Computed values

Task: estimate the r²SCAN+rVV10 result for orthorhombic Ca2PbGeTe4 (#65).
Answer: magnetic moment 0.00 μB/formula unit

Q: What does PBE+U give for tetragonal ZnNi2O4 (#88)?
A: The total magnetic moment is 2.00 μB/formula unit.

Task: estimate the DFT (r2SCAN) result for hexagonal Li7Si2 (#191).
Answer: total magnetic moment per formula unit 0.00 μB

Task: estimate the DFT (r2SCAN) result for Cs3Na2Br5 (Pmmm).
Answer: magnetic moment 0.00 μB/formula unit

Q: What does DFT (r2SCAN) give for monoclinic BaCaTiO4 (#14)?
A: The total spin moment is 0.00 μB/formula unit.

Q: What does r²SCAN+rVV10 give for Mn3Al2Si3O12 (Ia-3d) (remark: in its own antiferromagnetic order)?
A: The total magnetic moment is 0.00 μB per formula unit.

Task: estimate the DFT (PBEsol) result for monoclinic Mn2Pd6Ag (#12) (remark: not the ground state).
Answer: total spin moment per formula unit 9.35 μB

Q: What does r²SCAN+rVV10 give for orthorhombic Li2PbI4 (#65)?
A: The magnetic moment is 0.00 μB/formula unit.

Q: What does r²SCAN+rVV10 give for monoclinic Tl2Ag2TeS (#11)?
A: The M_tot per f.u. is 0.00 μB.

Q: What does DFT (PBE) give for BaSrAuAs (F-43m)?
A: The net magnetic moment is 0.00 μB/formula unit.

Task: estimate the DFT (r2SCAN) result for orthorhombic Cd2FeHgTe4 (#25).
Answer: total magnetic moment 0.00 μB/formula unit

Task: estimate the DFT (r2SCAN) result for hexagonal GaAl5 (#194).
Answer: total magnetic moment 0.00 μB/formula unit

Q: What does DFT (r2SCAN) give for rhombohedral CaPt4P6 (#148)?
A: The total magnetic moment is 0.00 μB per formula unit.

Task: estimate the DFT (r2SCAN) result for hexagonal MnCu4In (#186).
Answer: magnetic moment 4.27 μB/formula unit

Q: What does SCAN+rVV10 give for CoCuO4 (I41md) (remark: another spin order may be lower)?
A: The total spin moment is 2.77 μB per formula unit.

Task: estimate the DFT (r2SCAN) result for TaNb2B4 (Immm).
Answer: M_tot per f.u. 0.00 μB